Calculated properties

r2SCAN meta-GGA predicts that the cobalt manganese selenide Co3MnSe4 in P-43m (T/K = 600) has a median heat-carrier MFP of 37 nm, a median group velocity vg of the heat carriers of 1.9 km/s and a median lifetime of heat-carrying phonons of 15 ps.
r2SCAN meta-GGA gives rhombohedral neodymium oxide fluoride (T/K = 300) a median heat-carrier MFP of 30 nm, a median group velocity vg of the heat carriers of 2.9 km/s and a median lifetime of heat-carrying phonons of 10 ps.
r2SCAN+U predicts that CoCuYBaO5 in P4mm (T/K = 600) has a median heat-carrier MFP of 6.0 nm, a median group velocity vg of the heat carriers of 2.8 km/s and a median lifetime of heat-carrying phonons of 2.5 ps.
r2SCAN meta-GGA predicts that the silver chromium tin sulfide AgCrSnS4 in Imma (T/K = 300) has a median heat-carrier MFP of 69 nm, a median group velocity vg of the heat carriers of 2.3 km/s and a median lifetime of heat-carrying phonons of 26 ps.